DFT results

optB88-vdW predicts that HfS2 [#62] has a conventional cell volume of 213.7 Å³ and a number of atoms in the cell of 12.

DFT-PBEsol predicts that Y2Pt3PdGa2 [P3m1] has a conventional cell volume of 145.9 Å³ and a number of atoms in the cell of 8.

r²SCAN+rVV10 predicts that Ca2AlSbO6 [P21/c] has a conventional cell volume (Z = 2) of 218.8 Å³.

DFT-PBEsol predicts that VGaSb [#151] has a conventional cell volume (9 atoms) of 149.6 Å³.

PET-OMat-S (machine-learned potential) gives Mg8PdAu2 [#71] a conventional cell volume (Z = 2) of 427.6 Å³ and a volume per atom of 19.44 Å³.

DFT-PBEsol predicts that Sc6Zn2Al3In [#107] has a conventional cell volume of 456.1 Å³ and a number of formula units Z of 2.

vdW-DF-cx predicts that CuO [#156] has a conventional cell volume (Z = 6) of 135.2 Å³.

DFT-PBEsol gives VCuAl [#129] a conventional cell volume of 78.40 Å³, a number of formula units Z of 2 and a volume per atom of 13.07 Å³.

DFT-HSE06 predicts that AgInGeSe4 [I-4] has a conventional cell volume of 378.0 Å³, a number of atoms in the cell of 14 and a volume per atom of 27.00 Å³.

DFT-r2SCAN predicts that K2Ta15O32 [R-3] has a conventional cell volume (hexagonal axes) of 1887 Å³ and a number of formula units Z of 3.

HSE06+D3 gives rutile MnF2 [#136] (remark: D3 may have made this false) a conventional cell volume (6 atoms) of 77.76 Å³ and a volume per atom of 12.96 Å³.

DFT-r2SCAN predicts that Au4B [R-3m] has a conventional cell volume (hexagonal axes, 30 atoms) of 489.4 Å³.

DFT-HSE06 gives Ruddlesden-Popper SrLa2Al2O7 a conventional cell volume (Z = 2) of 287.5 Å³.

PET-OMat-S (machine-learned potential) predicts that InAlGe [#194] (remark: doubtful: it relaxed to a cell whose proportions differ from the given one's by over 8%) has a conventional cell volume (Z = 2) of 142.0 Å³ and a volume per atom of 23.66 Å³.

SevenNet-l3i5 (machine-learned potential) gives AuCu2Sn3 [#12] a conventional cell volume (Z = 4) of 498.4 Å³.

DFT-r2SCAN predicts that Li2CN2 [I4/mmm] has a conventional cell volume of 116.4 Å³ and a number of atoms in the cell of 10.

r²SCAN+rVV10 gives YRuVO6 [#2] a conventional cell volume of 812.9 Å³ and a number of formula units Z of 8.

PET-OMat-S (machine-learned potential) gives LaAgNiZn [R3m] a conventional cell volume (hexagonal axes, 12 atoms) of 247.5 Å³.

DFT-PBE gives Eu2HfZrO6 [#87] a conventional cell volume of 278.4 Å³ and a number of formula units Z of 2.

DFT-HSE06 predicts that Lu4In2O9 [#12] has a conventional cell volume of 390.3 Å³, a number of atoms in the cell of 30 and a volume per atom of 13.01 Å³.

DFT-r2SCAN predicts that LaPt3Ga6 [#11] has a conventional cell volume (Z = 2) of 363.8 Å³ and a volume per atom of 18.19 Å³.

DFT-r2SCAN gives MgCd4S3Te2 [I-4m2] a conventional cell volume of 574.3 Å³, a number of atoms in the cell of 20 and a volume per atom of 28.71 Å³.

MACE-MPA-0 (machine-learned potential) predicts that TiNbN2 [#141] has a conventional cell volume of 163.8 Å³, a number of formula units Z of 4 and a volume per atom of 10.23 Å³.

DFT-PBEsol gives MgBeGe2As3P [#1] a conventional cell volume (Z = 1) of 170.9 Å³.